Calculated properties

According to DFT (r2SCAN), Cu₂Ru₃ [R3̄m] has a density of states within about 0.2 eV of the Fermi level of 1.156 states/eV per atom.
According to DFT (r2SCAN), NASICON-type AgSn₂P₃O₁₂ has a volume of 13.6 Å³/atom.
According to DFT (r2SCAN), MgNiRhSb [F-43m] has an interband ε2 (0.5 eV) of 16, an interband ε2 (0.75 eV) of 6.5, an interband ε2 (1 eV) of 7.4, an interband ε2 (1.25 eV) of 6.6, an interband ε2 (1.5 eV) of 7.2 and an interband ε2 (2 eV) of 11.
At the DFT (r2SCAN) level, calcium metaborate-I(001) (outermost layer O, subsurface B) shows a surface energy of 0.44 J/m2.
At the r²SCAN+SOC level, hole transport in rhombohedral silver tantalate [R3c] shows a Seebeck coefficient at 300 K (doping 1e+18 per cm³) of 770 μV/K, a Seebeck coefficient at 300 K (doping 1e+19 per cm³) of 571 μV/K, a Seebeck coefficient at 300 K (doping 1e+20 per cm³) of 374 μV/K and a Seebeck coefficient at 300 K (doping 1e+21 per cm³) of 182 μV/K.
At the r²SCAN+rVV10 level, an I4/mcm TlSe (100)/I4/mcm TlInSe₂ (100) stack, coincidence cell 2 shows a work of separation of 0.679 J/m², a shortest distance across of 3.42 Å and an interface dipole of -0.0148 eV.
According to DFT (r2SCAN), NaZn(CO₃)(OH) [Pc] has an energy above hull of 0.0 meV/atom, a cohesive energy of 4.59 eV/atom and a density of 3.28 g/cm³.
According to DFT (r2SCAN), Pd₂Ba₂Si [Fdd2] has an elastic constant (C44) of 18.8 GPa, an elastic constant (C55) of 15.6 GPa and an elastic constant (C66) of 27.4 GPa.
According to DFT (r2SCAN), CsInCdBr6 [P312] has a formation energy of -1.40 eV/atom.
At the r²SCAN+rVV10 level, TaFeSe₃ [Cmc2₁] shows a states at the Fermi level per eV per atom of its element (Fe 3d) of 0.29, a states at the Fermi level per eV per atom of its element (Ta 5d) of 0.21 and a states at the Fermi level per eV per atom of its element (Se 4p) of 0.062.
At the DFT (r2SCAN) level, Y4Au2Zn [R-3m] shows a resistivity times mean free path along worst axis of 36.6 ×10⁻¹⁶ Ω m².
At the r²SCAN shifted to the HSE06 gap level, Al₂Ba₂O₅ [Imma] shows a refractive index at long wavelengths of 1.88, an electronic permittivity of 3.54, a refractive index at 589 nm of 1.91, a birefringence at long wavelengths of 0.027, a birefringence at 589 nm of 0.030 and a Abbe number of 42.
According to hybrid DFT (HSE06), interstitial Ti in amorphous Al2O3 (mean over sites) (remark: this method failed its lab check; a learned potential made the glass) has an effective correlation energy U (charge +2) of 1.13 eV and an effective correlation energy U (charge +1) of 0.46 eV.
At the DFT (r2SCAN) level, Co6ZnAs4 [P-6m2] shows an electrons per atom (filled shells, Co 3d) of 8.0, a band centre from the Fermi level (filled shells, Co 3d) of -1.97 eV, an electrons per atom (filled shells, Zn 3d) of 10, a band centre from the Fermi level (filled shells, Zn 3d) of -7.92 eV, an electrons per atom (filled shells, As 4s) of 1.6 and a band centre from the Fermi level (filled shells, As 4s) of -12.54 eV.
According to hybrid DFT (HSE06), C₂₂H₁₆Cd₂N₆O₈ [P1̄] has a calculated least direct gap of 2.93 eV and a calculated band gap with spin-orbit coupling of 2.81 eV.
According to r²SCAN+rVV10, C2HK5N4 [P4/ncc] has a bulk over shear modulus of 2.10, a longitudinal sound speed of 4.86 km/s, a transverse sound speed of 2.62 km/s, a mean sound speed of 2.93 km/s, a Debye temperature of 331 K and a minimum lattice thermal conductivity of 0.81 W/(m K).
At the DFT (r2SCAN) level, AlCuTeSe(110) [Cc] (outermost layer Se, subsurface Al, Se and Al and, on the other side, outermost layer Cu, subsurface Te) shows a mean surface energy of 0.44 J/m² and a mean tensile surface stress averaged over directions of 0.0 N/m.
According to r²SCAN+rVV10, I4/mmm In(101) on Pm-3m YPt3(100), fit 4 has a work of separation of 3.35 J/m², a shortest distance across of 2.67 Å and a contact potential of -1.44 eV.
According to DFT (r2SCAN), Pt₄Pd₃W [I4/mmm] has a shear modulus of 86.1 GPa, a Young's modulus of 231 GPa, a Poisson ratio of 0.34, a density of 17.6 g/cm³, a hydrostatic bulk modulus of 241 GPa and a universal anisotropy index of 0.40.
At the r²SCAN+SOC level, Ga₄YLi [P6̄m2] (remark: The undoped crystal's own electrons and holes change the coefficient by 10 μV/K or more up to 10²⁰ per cm³ at 300 K, up to 10²⁰ at 600 K and up to 10²⁰ at 900 K, and the second set's often at heavier doping and lower temperature too. Those values, of which some even have their sign reversed, hang on the overlap, and on giving electrons and holes the same relaxation time. r2SCAN can close a real gap. HSE06 gives these bands no gap) shows a undoped Seebeck coefficient (300 K) of -14 μV/K, a undoped Seebeck coefficient (600 K) of -26 μV/K and a undoped Seebeck coefficient (900 K) of -34 μV/K.
According to DFT (r2SCAN), IrInO₄ [P2/c] has a nearest neighbours (Ir–O) of 1.92 Å and a nearest neighbours (In–O) of 2.12 Å.
At the HSE06+SOC level, electrons as charge carriers in BaGe₂F₆ [C2/c] shows a Seebeck coefficient at 300 K (doping 1e+18 per cm³) of -700 μV/K, a Seebeck coefficient at 300 K (doping 1e+19 per cm³) of -502 μV/K, a Seebeck coefficient at 300 K (doping 1e+20 per cm³) of -306 μV/K and a Seebeck coefficient at 300 K (doping 1e+21 per cm³) of -119 μV/K.
According to DFT (r2SCAN), Al₇Ag₂Y₂Ca [R3̄m] has a volume of 19.6 Å³/atom.
According to r²SCAN shifted to the HSE06 gap, NpRb₂CsF₈ [I4̄m2] has a refractive index at long wavelengths of 1.51, an electronic permittivity of 2.27, a refractive index at 589 nm of 1.52, a birefringence at long wavelengths of 0.003, a birefringence at 589 nm of 0.004 and a Abbe number of 50.
At the DFT (r2SCAN) level, RhLa₃ [Pnma] shows a log moment slope with log volume of 2.96 and a hydrostatic bulk modulus of 34.5 GPa.
According to evGW@r²SCAN, ordered ZrPtSn₀.₂₅Ge₀.₂₅Si₀.₅ [Pm] (-2.4% axial strain in the [001] direction) has a calculated band gap of 1.43 eV.
At the r²SCAN+U level, NiSr₂O₄ [Fd3̄m] shows a calculated band gap of 0.00 eV.
According to DFT (r2SCAN), Ni₁₂SiSb₃ [P4/mmm] has a nearest neighbours (Ni–Ni) of 2.44 Å, a nearest neighbours (Ni–Si) of 2.44 Å and a nearest neighbours (Ni–Sb) of 2.58 Å.
According to DFT (r2SCAN), AuPdCaSi₂ [I4̄m2] has an interband ε2 (3 eV) of 9.7 and an interband ε2 (5 eV) of 6.5.
At the DFT (r2SCAN) level, Al₉Y₂La [R3̄m] shows a shear modulus of 46.3 GPa, a Young's modulus of 117 GPa, a Poisson ratio of 0.26, a density of 3.88 g/cm³, a hydrostatic bulk modulus of 81.6 GPa and a universal anisotropy index of 0.27.
At the r²SCAN+U+rVV10 level, ordered K₀.₅Li₀.₅CoCl₃ [C2/c] shows a nearest neighbours (Co–Cl) of 2.26 Å, a nearest neighbours (Li–Cl) of 2.37 Å and a nearest neighbours (K–Cl) of 3.11 Å.
At the r²SCAN+U level, Tl₂Ni(SeO₄)₂·6H₂O [P2₁/c] shows a field gradient Vzz (Se) of -1.57 ×10²¹ V/m² and a field gradient's asymmetry (Se) of 0.61.